DFT results

Formula  Symmetry  Theory  Result
Zr2CuAl3  R-3m  r²SCAN  mean Bader charge (Zr) 1.05 e; mean Bader charge (Cu) -1.63 e; mean Bader charge (Al) -0.16 e
cubic PdInSb  F-43m, No. 216  r²SCAN  mean Bader charge (Pd) -0.68 e; mean Bader charge (In) 0.65 e; mean Bader charge (Sb) 0.03 e